KUSiO5(OH) (space group P2_1, #4); r²SCAN; conventional cell volume 298.4 Å³; number of formula units Z 2
Ba2RuRhPb2 (space group P-4m2); BEEF-vdW; conventional cell volume (6 atoms) 185.7 Å³; volume per atom 30.96 Å³